{"formula": "γ-triphosphorus pentanitride", "xc": "r2SCAN meta-GGA", "refractive index na (E ∥ a)": 2.299, "index of refraction for b-polarized light": 2.188, "index of refraction for c-polarized light": 2.103}
{"formula": "MgBe₂P₂", "sg": "P3̄m1, No. 164", "case": "mobile holes (h⁺)", "xc": "r²SCAN + SOC", "remark": "The undoped crystal's own electrons and holes change the coefficient by 10 μV/K or more up to 10¹⁸ per cm³ at 900 K, and the second set's often at heavier doping and lower temperature too. Those values hang on the gap, and on giving electrons and holes the same relaxation time. r2SCAN usually makes a gap too narrow. HSE06 gives these bands a gap of 1.26 eV", "S (600 K, doping 1e+18 cm⁻³) [uV/K]": 598, "S (600 K, doping 1e+19 cm⁻³) [uV/K]": 401, "S (600 K, doping 1e+20 cm⁻³) [uV/K]": 212, "S (600 K, doping 1e+21 cm⁻³) [uV/K]": 74}
{"formula": "Li₂MnNpS₄", "sg": "P2/m, No. 10", "xc": "r2SCAN meta-GGA", "main component Vzz of the EFG tensor at Mn [×10²¹ V/m²]": -0.67, "quadrupole asymmetry parameter for manganese": 0.93, "magnitude of the Mn quadrupole coupling constant [MHz]": 5.36, "highest-frequency Mn NQR line [MHz]": 1.43}
{"formula": "Li3YAs2", "sg": "P-3m1", "case": "on the lattice of Li3AcAs2", "xc": "r2SCAN meta-GGA", "harmonic average of the effective mass of holes over crystal directions [mₑ]": 0.321}
{"formula": "C₇H₃N₂NaO₆", "sg": "P3₁21, No. 152", "xc": "r²SCAN+rVV10 shifted to the HSE06 gap", "n(E ⊥ c) at 589 nm": 1.81, "refractive index nc at 589 nm": 1.88}
{"formula": "CaY₂Al₉", "sg": "R3̄m, No. 166", "case": "neutral yttrium-on-calcium antisite (Y_Ca), 48 atoms per supercell, pure elements as reference", "xc": "HSE06 hybrid DFT", "remark": "doubtful: it includes the strain energy of another functional's geometry", "energy of formation [eV]": -0.54}
{"formula": "AuBe5-type HfNi₅(110) surface", "case": "a half-occupied layer of Ni termination above HfNi₃", "xc": "r2SCAN meta-GGA", "mean of the two principal surface stresses (tension positive) [N/m]": 2.0}
{"formula": "alpha-calcium pentafluoroaluminate", "case": "aluminum-on-calcium antisite (Al_Ca)", "xc": "HSE06 hybrid DFT", "(-1/+1) CTL above the VBM [eV]": 7.95, "(-1/+1) CTL below the CBM [eV]": 1.68}
{"formula": "Ga3AlAsSbP2", "sg": "Pmm2", "xc": "PET-MAD-S 1.6 (machine-learned potential)", "bulk modulus B0 [GPa]": 67}
{"formula": "C7H10NO5P", "sg": "P-1", "xc": "r²SCAN+rVV10", "NN P–O separation [angstrom]": 1.51}
{"formula": "Cs₂CuAl₃F₁₂", "sg": "R3̄m, No. 166", "xc": "r2SCAN meta-GGA", "energy above hull (E_hull) [meV/atom]": 36, "cohesive energy of the solid [eV/atom]": 4.90, "volumetric mass density [g/cm³]": 4.13}
{"formula": "Cd₃In₃As₂PSe₃", "sg": "Cm, No. 8", "xc": "r2SCAN meta-GGA", "volumetric mass density [g/cm³]": 5.40, "formation energy with respect to competing phases [meV/atom]": 16, "cohesive energy of the solid [eV/atom]": 2.82}
{"formula": "RuIr₂Sn₇", "sg": "Fmm2, No. 42", "xc": "r2SCAN meta-GGA", "number of electrons in occupied 5p states per Sn atom": 2.5, "band center ε_5p − EF of occupied Sn states [eV]": -3.90}
{"formula": "NaAgNpSe₃", "sg": "Cmcm, No. 63", "xc": "r²SCAN+rVV10", "cohesive energy of the solid [eV/atom]": 4.08, "volumetric mass density [g/cm³]": 6.70, "formation energy E_f calculated with spin–orbit coupling (SOC) [eV/atom]": -1.187}
{"formula": "Sm₂Zn₆Ge₃", "sg": "P6̄2m, No. 189", "xc": "r2SCAN meta-GGA", "σ_abs/V for a small spherical nanoparticle in water at λ = 400–700 nm [μm²/μm³]": 8.1, "σ_abs/V for a small spherical nanoparticle in water at λ = 700–1350 nm [μm²/μm³]": 2.1}
{"formula": "SiSeS", "sg": "P2₁/c, No. 14", "xc": "r²SCAN+rVV10 and r²SCAN", "position of the strongest infrared absorption band [cm^-1]": 378, "intensity of the strongest infrared line [km/mol]": 353, "total IR intensity [km/mol]": 961, "maximum polar LO phonon wavenumber [cm^-1]": 599}
{"formula": "Ba₂SrAg", "sg": "Cmcm, No. 63", "xc": "r2SCAN meta-GGA", "net magnetic moment μ [μB/atom]": 0.11}
{"formula": "indium vanadate", "sg": "Cmcm, No. 63", "case": "missing indium atom (Va_In)", "xc": "r²SCAN with HSE06 band edges", "number of unpaired electrons in the +2 charge state": 1, "number of unpaired electrons in the 0 charge state": 1, "number of unpaired electrons in the -1 charge state": 0.00, "number of unpaired electrons in the -2 charge state": 1, "number of unpaired electrons in the -3 charge state": 0.00}
{"formula": "MoAs", "sg": "P63/mmc", "xc": "DFT-LDA", "density of states N(E) averaged over approximately EF ± 0.4 eV [states/eV per atom]": 0.500}
{"formula": "Rb2CuMnBr6", "sg": "I4/mmm", "xc": "HSE06 hybrid DFT", "maximum absolute local magnetic moment on Mn (atomic-sphere integration) [μB]": 4.39, "maximum absolute local magnetic moment on Cu (atomic-sphere integration) [μB]": 0.48}
{"formula": "CdZnTe2", "sg": "Cm", "case": "Al on Zn's site, site 2a at 0.75 0 0.42", "xc": "r²SCAN+rVV10 with HSE06 band edges", "(0/+1) CTL above the VBM [eV]": 1.82, "(0/+1) CTL below the CBM [eV]": 0.02}
{"formula": "Sr₂MnIrO₆", "sg": "I4/m, No. 87", "xc": "r²SCAN+U", "elastic modulus c11 [GPa]": 248, "elastic modulus c12 [GPa]": 90.7, "elastic modulus c13 [GPa]": 117, "elastic modulus c33 [GPa]": 212, "elastic modulus c44 [GPa]": 63.4, "elastic modulus c66 [GPa]": 81.2}
{"formula": "RbNpSn2Br8", "sg": "P2/m", "xc": "r²SCAN+rVV10", "effective electron mass in the b direction [mₑ]": 1.0, "me* at 20° from c [mₑ]": 3.7, "effective electron mass at 20° to the a* axis [mₑ]": 12}
{"formula": "RbYO₂", "sg": "R3̄m, No. 166", "case": "missing oxygen atom (v_O)", "xc": "DD-RSH-CAM", "remark": "further charges may be stable", "(+1/+2) CTL above the VBM [eV]": 3.72, "(+1/+2) CTL below the CBM [eV]": 3.08, "(0/+1) CTL above the VBM [eV]": 5.26, "(0/+1) CTL below the CBM [eV]": 1.55}